Calculated properties

r²SCAN+U predicts that FeSb3(PO4)6 [R3] has a unit cell volume (hexagonal axes, Z = 3) of 1336 Å³.
AM05 predicts that monoclinic WO3 [P21/c] has a volume of the unit cell of 446.4 Å³ and a number of atoms in the cell of 32.
TM predicts that MnAl5 [Amm2] has a unit cell volume (12 atoms) of 167.7 Å³.
HSE06 hybrid DFT gives Li2MgSi [P-43m] a unit cell volume (Z = 4) of 254.4 Å³.
GGA-PBEsol predicts that Fr3IrF6 [Fm-3m] has a unit cell volume (40 atoms) of 890.8 Å³.
PET-MAD-S 1.6 (machine-learned potential) gives InGaSbBi [R3m] a unit cell volume (hexagonal axes, 12 atoms) of 404.2 Å³ and a volume per atom of 33.68 Å³.
GGA-PBE predicts that Li3AlN2 [I-42d] has a unit cell volume (24 atoms) of 215.8 Å³.
r²SCAN+SOC gives Nb4B2SnTe [P-6m2] a cell volume V of 133.3 Å³ and a number of formula units Z of 1.
rev-vdW-DF2 predicts that Sc2IrPd [P4/mmm] has a unit cell volume of 68.60 Å³, a number of formula units Z of 1 and a volume per atom of 17.15 Å³.
r2SCAN meta-GGA gives FeCr2TiO6 [R3] a volume of the unit cell (hexagonal axes) of 298.2 Å³ and a number of formula units Z of 3.
r²SCAN+SOC gives BaZn2 [P6/mmm] a unit-cell volume (3 atoms) of 84.40 Å³ and a volume per atom of 28.13 Å³.
PET-OMAD-S (machine-learned potential) gives RbScO2 [P63/mmc] a cell volume (Z = 2) of 114.7 Å³ and a volume per atom of 14.34 Å³.